Simulation summary

crystal; symmetry; method; remark; result
LaPt₃Si; P4mm, no. 99; r2SCAN; -; "unit cell volume (Z = 1) 94.10 Å³; volume per atom 18.82 Å³"
Pt₂AgGa; P4/mmm, no. 123; TM; -; "unit cell volume 60.55 Å³; number of formula units Z 1; volume per atom 15.14 Å³"
Cs₄I₃F; Pm3̄m, no. 221; LDA; -; "unit cell volume 381.9 Å³; number of formula units Z 1"
Rb₂TlI₃; Immm, no. 71; LDA; -; unit cell volume (Z = 2) 518.3 Å³
Ba₃Gd₂P₄S₁₆; Pbcn, no. 60; PBEsol; -; unit cell volume (100 atoms) 2430 Å³
Li₂SnSe₃; Imm2, no. 44; HSE06; -; "unit cell volume 307.6 Å³; number of formula units Z 2"
AgAuO2; Pmmm; LDA; -; unit cell volume (Z = 1) 56.77 Å³
tetragonal scheelite BiVO4; I41/a; PBE+U; -; "unit cell volume 316.1 Å³; number of formula units Z 4; volume per atom 13.17 Å³"
Ag₂SnSe₂S; Cmc2₁, no. 36; r2SCAN+rVV10; -; unit cell volume (Z = 4) 624.7 Å³
Pd3InSn2; Cmcm; r2SCAN; -; "unit cell volume 483.3 Å³; number of atoms in the cell 24"
Cs₂KMnF₆; Fm3̄m, no. 225; revPBE; -; unit cell volume (40 atoms) 836.0 Å³
1T-PtS₂; P3̄m1, no. 164; rVV10; -; "unit cell volume 57.27 Å³; number of atoms in the cell 3"
Ag₂Te; P2₁2₁2₁, no. 19; r2SCAN+rVV10; -; "unit cell volume 270.0 Å³; number of formula units Z 4"
Na₃VP₂Cl₂; Fmm2, no. 42; PBE; -; "unit cell volume 921.5 Å³; number of formula units Z 4"
B2NP; R3m; SevenNet-0 (machine-learned potential); -; unit cell volume (hexagonal axes, Z = 3) 104.8 Å³
Mo2SSe2Te; P3m1; PBE+D3(BJ); -; "unit cell volume 120.6 Å³; number of formula units Z 1; volume per atom 20.10 Å³"
Mg₇WBe₈Si₁₆P₃₂; I4̄, no. 82; r2SCAN; -; unit cell volume (Z = 2) 2394 Å³
Ba₂TiSnO₆; Fm3̄m, no. 225; PBEsol; -; "unit cell volume 532.3 Å³; number of formula units Z 4; volume per atom 13.31 Å³"
Mo₄C₃; R3̄m, no. 166; r2SCAN+SOC; -; unit cell volume (hexagonal axes, Z = 3) 239.9 Å³
HfZrTi2Si4; Pmmm; PBEsol; -; unit cell volume (8 atoms) 125.9 Å³
LaYScBiO₆; Pm, no. 6; MACE-MPA-0 (machine-learned potential); -; unit cell volume (Z = 1) 158.2 Å³
Pd9NiSn2; P4/mmm; PBEsol; -; "unit cell volume (12 atoms) 179.9 Å³; volume per atom 14.99 Å³"
Mn₂OsSn; F4̄3m, no. 216; TM; -; "unit cell volume 241.7 Å³; number of atoms in the cell 16"
BN; Fmm2, no. 42; LDA; -; "unit cell volume 69.00 Å³; number of formula units Z 4"
LaEuPd₂; Amm2, no. 38; r2SCAN; -; "unit cell volume (Z = 2) 201.8 Å³; volume per atom 25.22 Å³"
AgBr₃; R3̄m, no. 166; LDA; doubtful: it relaxed to a cell whose proportions differ from the given one's by over 8%; "unit cell volume (hexagonal axes, Z = 3) 340.6 Å³; volume per atom 28.39 Å³"
SnZr₂MoS₈; P3m1, no. 156; LDA; -; "unit cell volume (12 atoms) 238.7 Å³; volume per atom 19.89 Å³"
ZrCl₃; P6₃/mcm, no. 193; HSEsol; -; unit cell volume (Z = 2) 236.8 Å³
LiAs₃O₈; C2/m, no. 12; r2SCAN; doubtful: two programs disagree under PBEsol; unit cell volume (24 atoms) 283.0 Å³
NbCo₂Ti; Fm3̄m, no. 225; HSE03; -; "unit cell volume 228.6 Å³; number of formula units Z 4"
arsenopyrite-type RuAsS; -; r2SCAN+rVV10; -; "unit cell volume 193.3 Å³; number of atoms in the cell 12"
LaAlO₃; P3m1, no. 156; rSCAN; -; unit cell volume (5 atoms) 67.04 Å³